Calculated properties

At the r2SCAN+rVV10 level, P63/mmc TaS2(0001) on I4/mmm Ba3In2O6(001) (remark: this method failed a lab check: work of separation) shows an interface separation energy of 0.507 J/m².